Within r2SCAN+rVV10 with HSE06 band edges, H_i in Ba2YGaTe5 in Cmc21 (in the growth limit that most favours this defect) (remark: further charges may be stable) is found to have a formation energy E_f of the defect with charge +1 for a Fermi level at the top of the valence band of 0.84 eV and a formation energy E_f of the defect with charge -1 for a Fermi level at the top of the valence band of 2.82 eV.
V on Cd's site in Cd4TeSe2S in I-42m (in the growth that favours it most) was studied in r2SCAN+rVV10 with HSE06 band edges, where its formation energy E_f of the defect with charge +3 for a Fermi level at the top of the valence band equals 0.96 eV, its formation energy E_f of the defect with charge +2 for a Fermi level at the top of the valence band equals 0.51 eV, its formation energy E_f of the defect with charge +1 for a Fermi level at the top of the valence band equals 0.30 eV and its formation energy E_f of the defect with charge 0 for a Fermi level at the top of the valence band equals 1.54 eV.
C_O in Zn2AlO2N in Cmc21 (chemical potential limit: equilibrium with host decomposition phases) was studied in r2SCAN with HSE06 band edges (remark: further charges may be stable), where its formation energy E_f of the defect with charge -2 for a Fermi level at the top of the valence band equals 10.53 eV.
Pm_Lu in TlLuTe2 in R-3m (in the growth limit that most favours this defect) was studied in r2SCAN+rVV10 with HSE06 band edges, where its formation energy E_f of the defect with charge 0 for a Fermi level at the top of the valence band equals 0.09 eV.
Within r2SCAN+rVV10 with HSE06 band edges, Se vacancy in BaYAgSe3 in Cmcm (site 8f at 0 0.36 0.05, in the growth that favours it most) (remark: further charges may be stable) is found to have a formation energy E_f of the defect with charge +2 for a Fermi level at the top of the valence band of 1.01 eV, a formation energy E_f of the defect with charge +1 for a Fermi level at the top of the valence band of 1.68 eV and a formation energy E_f of the defect with charge 0 for a Fermi level at the top of the valence band of 2.71 eV.
Within r2SCAN with HSE06 band edges, v_Al in AgCuAl2S4 in I-42m (in the growth limit that most favours this defect) is found to have a formation energy E_f of the defect with charge -2 for a Fermi level at the top of the valence band of 3.72 eV and a formation energy E_f of the defect with charge -3 for a Fermi level at the top of the valence band of 5.60 eV.
C_O in Ba2Ga6O11 in Pnnm (8h site at (0.14, 0.95, 0.16), under the most favorable growth conditions for the defect) was studied in r2SCAN with HSE06 band edges (remark: further charges may be stable), where its formation energy E_f of the defect with charge +2 for a Fermi level at the top of the valence band equals -0.26 eV, its formation energy E_f of the defect with charge +1 for a Fermi level at the top of the valence band equals 2.08 eV, its formation energy E_f of the defect with charge 0 for a Fermi level at the top of the valence band equals 4.27 eV and its formation energy E_f of the defect with charge -1 for a Fermi level at the top of the valence band equals 7.00 eV.
Within r2SCAN+rVV10 with HSE06 band edges, Sb vacancy in CdAlSbTe in R3m (in the growth that favours it most) (remark: further charges may be stable) is found to have a formation energy E_f of the defect with charge +3 for a Fermi level at the top of the valence band of 2.11 eV, a formation energy E_f of the defect with charge +2 for a Fermi level at the top of the valence band of 2.58 eV, a formation energy E_f of the defect with charge +1 for a Fermi level at the top of the valence band of 2.31 eV, a formation energy E_f of the defect with charge 0 for a Fermi level at the top of the valence band of 2.81 eV, a formation energy E_f of the defect with charge -1 for a Fermi level at the top of the valence band of 3.47 eV and a formation energy E_f of the defect with charge -2 for a Fermi level at the top of the valence band of 4.53 eV.
Within r2SCAN with HSE06 band edges, Hf_Y in orthorhombic YF3 (in the growth limit that most favours this defect) is found to have a formation energy E_f of the defect with charge +1 for a Fermi level at the top of the valence band of -6.66 eV, a formation energy E_f of the defect with charge 0 for a Fermi level at the top of the valence band of 1.27 eV, a formation energy E_f of the defect with charge -2 for a Fermi level at the top of the valence band of 20.11 eV and a formation energy E_f of the defect with charge -3 for a Fermi level at the top of the valence band of 30.00 eV.
Within r2SCAN with HSE06 band edges, S vacancy in CuGaTeS in Cc (in the growth that favours it most) is found to have a formation energy E_f of the defect with charge +2 for a Fermi level at the top of the valence band of 1.52 eV, a formation energy E_f of the defect with charge +1 for a Fermi level at the top of the valence band of 2.60 eV, a formation energy E_f of the defect with charge 0 for a Fermi level at the top of the valence band of 1.70 eV and a formation energy E_f of the defect with charge -2 for a Fermi level at the top of the valence band of 3.88 eV.
Within r2SCAN+rVV10 with HSE06 band edges, v_Zn in Zn3TeSe2 in Cc (lattice site 4a (0.02 0.24 0.5), growth environment most favourable for its incorporation) is found to have a formation energy E_f of the defect with charge +2 for a Fermi level at the top of the valence band of 2.26 eV, a formation energy E_f of the defect with charge +1 for a Fermi level at the top of the valence band of 3.29 eV, a formation energy E_f of the defect with charge 0 for a Fermi level at the top of the valence band of 2.37 eV and a formation energy E_f of the defect with charge -2 for a Fermi level at the top of the valence band of 3.25 eV.
Within r2SCAN with HSE06 band edges, Li_Zn in brannerite-type ZnV2O6 (in the growth limit that most favours this defect) is found to have a formation energy E_f of the defect with charge +3 for a Fermi level at the top of the valence band of -0.34 eV, a formation energy E_f of the defect with charge +2 for a Fermi level at the top of the valence band of -0.27 eV and a formation energy E_f of the defect with charge -1 for a Fermi level at the top of the valence band of 2.55 eV.
Within r2SCAN with HSE06 band edges, P_S in KTaS5 in P21/c (4e site at (0.45, 0.08, 0.05), most favorable growth conditions for the defect) is found to have a formation energy E_f of the defect with charge +1 for a Fermi level at the top of the valence band of 1.96 eV, a formation energy E_f of the defect with charge 0 for a Fermi level at the top of the valence band of 2.56 eV and a formation energy E_f of the defect with charge -1 for a Fermi level at the top of the valence band of 3.57 eV.
H_i in MgCdTe2 in Pmc21 (in the growth limit that most favours this defect) was studied in r2SCAN+rVV10 with HSE06 band edges, where its formation energy E_f of the defect with charge +1 for a Fermi level at the top of the valence band equals 0.86 eV and its formation energy E_f of the defect with charge -1 for a Fermi level at the top of the valence band equals 3.28 eV.
Mn on Be's site in BeTe in F-43m (in the growth that favours it most) was studied in r2SCAN with HSE06 band edges, where its formation energy E_f of the defect with charge -1 for a Fermi level at the top of the valence band equals 3.23 eV and its formation energy E_f of the defect with charge -2 for a Fermi level at the top of the valence band equals 6.77 eV.
Vanadium at the Cu position in P-Cu2MoS4 (in the growth limit that most favours this defect) was studied in r2SCAN+rVV10 with HSE06 band edges (remark: further charges may be stable), where its formation energy E_f of the defect with charge +2 for a Fermi level at the top of the valence band equals 2.27 eV, its formation energy E_f of the defect with charge +1 for a Fermi level at the top of the valence band equals 1.94 eV, its formation energy E_f of the defect with charge 0 for a Fermi level at the top of the valence band equals 2.42 eV, its formation energy E_f of the defect with charge -1 for a Fermi level at the top of the valence band equals 4.23 eV and its formation energy E_f of the defect with charge -2 for a Fermi level at the top of the valence band equals 6.92 eV.